Simulation summary

Ni6SiGa [P4/mmm] / WC / DOS within ~0.2 eV of E_F: 0.908 states/eV per atom / near-E_F spin polarization: -27.55 % / highest spin magnetic moment among all atomic sites: 0.165 μB
hexagonal LaAuSn [P63mc, #186] / r²SCAN / ρλ along the worst axis: 428 ×10⁻¹⁶ Ω m²
monoclinic Cr3Te2S2 [C2/m, #12] / r²SCAN / K_0: 63 GPa
monoclinic MnC4N4H20Te2 [C2/c, #15] / r2SCAN+rVV10 / largest local moment: 4.23 μB / μ_0M: 0.00 T / ferromagnetic stabilization energy relative to the lowest competing magnetic order: -3 meV per magnetic atom
monoclinic AgZnF4 [P21/c, #14] / r²SCAN / average phonon frequency of the Ag atoms: 146 cm⁻¹ / average phonon frequency of the Zn atoms: 184 cm⁻¹ / average phonon frequency of the F atoms: 265 cm⁻¹
triclinic CsAuSiH6 [P1, #1] / r²SCAN / Si–H nearest-neighbor distance: 1.47 angstrom / Au–H nearest-neighbor distance: 1.64 angstrom / Cs–H nearest-neighbor distance: 2.88 angstrom
monoclinic Bi2CuMnO6 [C2/m, #12] / r2SCAN with spin–orbit coupling / Cu orbital magnetic moment (spin quantization axis along b): 0.023 μB / Mn orbital magnetic moment (spin quantization axis along b): -0.023 μB / orbital moment of Cu with magnetisation in the [0.38 0 1] direction: 0.029 μB / orbital moment of Mn with magnetisation in the [0.38 0 1] direction: -0.030 μB
monoclinic CaUSi2O7 [C2, #5] / r2SCAN+U / effective mass of electrons along the crystallographic b axis: 6.1 m_e / effective electron mass at 24° to the ab-plane normal: 6.8 m_e / m_e* (7° from [10−1]): 31 m_e